PET-OMat-S (machine-learned potential) run on YNiIn [P63/mmc, no. 194] finished: cell volume = 124.2 Å³, number of atoms in the cell = 6, volume per atom = 20.69 Å³
GGA-PBE run on Na2Au3Cd14 [R-3m, no. 166] finished: cell volume (hexagonal axes) = 1307 Å³, number of formula units Z = 3, volume per atom = 22.93 Å³
r2SCAN+rVV10 run on BaSeO3 [Pm-3m, no. 221] finished: cell volume = 67.80 Å³, number of formula units Z = 1
r2SCAN meta-GGA run on B2 LaCd finished: cell volume (Z = 1) = 60.74 Å³
r2SCAN meta-GGA run on GaZr2MoN5 [Pm, no. 6] finished: cell volume (Z = 2) = 222.1 Å³
GGA-PBE run on Nb6C3Te5 [P31m, no. 157] finished: cell volume = 311.1 Å³, number of atoms in the cell = 14
r2SCAN meta-GGA run on CoNi5S8 [F-43m] finished: cell volume = 818.7 Å³, number of formula units Z = 4, volume per atom = 14.62 Å³
r2SCAN meta-GGA run on Ti2ZrO6 [Immm, no. 71] finished: cell volume (Z = 2) = 177.1 Å³, volume per atom = 9.841 Å³
r2SCAN meta-GGA run on CaSmHf3N5 [P63mc, no. 186] finished: cell volume = 260.0 Å³, number of atoms in the cell = 20, volume per atom = 13.00 Å³
GGA-PBEsol run on MgGeP2 [P-4m2, no. 115] finished: cell volume (Z = 1) = 87.33 Å³
r2SCAN meta-GGA run on LaFeAsN [P4/nmm, no. 129] finished: cell volume (8 atoms) = 157.3 Å³, volume per atom = 19.66 Å³
HSE06 hybrid DFT run on BaRu(SO4)2 [P-3] finished: cell volume = 162.5 Å³, number of atoms in the cell = 12
HSE06 hybrid DFT run on HgSnBiAs [I212121, no. 24] finished: cell volume (16 atoms) = 527.4 Å³
rVV10 run on Sb2SSeTe [P21/m, no. 11] finished: cell volume (Z = 2) = 298.6 Å³, volume per atom = 29.86 Å³
PET-OMat-S (machine-learned potential) run on HfTaAlC [P-3m1, no. 164] finished: cell volume (Z = 2) = 124.6 Å³
r2SCAN+rVV10 run on BaMg2SnGe [P4/nmm, no. 129] finished: cell volume (Z = 2) = 262.8 Å³
HSE06 hybrid DFT run on Cd2Zn3 [P-3m1, no. 164] finished: cell volume = 99.81 Å³, number of formula units Z = 1, volume per atom = 19.96 Å³
optB88-vdW run on MgZn2SSe2 [I-4m2, no. 119] finished: cell volume = 277.5 Å³, number of atoms in the cell = 12
r2SCAN meta-GGA run on InPb [P63/mmc, no. 194] finished: cell volume (4 atoms) = 116.3 Å³, volume per atom = 29.07 Å³
HSE06 hybrid DFT run on Cu2NiPt [P4/mmm] finished: cell volume (Z = 1) = 49.78 Å³
OFR2 run on LaPtPb2Si [I4mm] finished: cell volume (10 atoms) = 242.0 Å³
GGA-PBEsol run on Au2HgSiSe3Te [Cm] finished: cell volume (Z = 2) = 403.2 Å³
r2SCANh run on Ag4SnSe5 [I4/m, no. 87] finished: cell volume (20 atoms) = 436.4 Å³
GGA-PBEsol run on Nb2MoRu [P4/mmm, no. 123] finished: cell volume (4 atoms) = 63.21 Å³, volume per atom = 15.80 Å³
r2SCAN meta-GGA run on Na3Li3As2 [Cmce, no. 64] finished: cell volume (64 atoms) = 1295 Å³
PET-OMAD-S (machine-learned potential) run on Sc2ZnGeN4 [I-4, no. 82] finished: cell volume = 203.4 Å³, number of formula units Z = 2, volume per atom = 12.71 Å³
GGA-PBEsol run on Sr2Ag6AlGa3 [P-6m2, no. 187] finished: cell volume (12 atoms) = 241.7 Å³
PET-OMat-S (machine-learned potential) run on ScTaO4 [Cmc21, no. 36] finished: cell volume = 313.2 Å³, number of atoms in the cell = 24
PET-OMAD-S (machine-learned potential) run on Ga3PSb2 [Imm2, no. 44] finished: cell volume (12 atoms) = 303.8 Å³
rev-vdW-DF2 run on CeSn3 [Pm-3m, no. 221] finished: cell volume = 103.8 Å³, number of atoms in the cell = 4
HSE06+D3 run on ScInTe3 [R3m, no. 160] finished: cell volume (hexagonal axes, Z = 3) = 465.0 Å³, volume per atom = 31.00 Å³
r2SCAN meta-GGA run on Nb2W3Mo6 [C2/m, no. 12] finished: cell volume (Z = 2) = 354.5 Å³